- RbBa2ThAs3 (space group Cc): r2SCAN+rVV10 net magnetic moment per formula unit 0.00 μB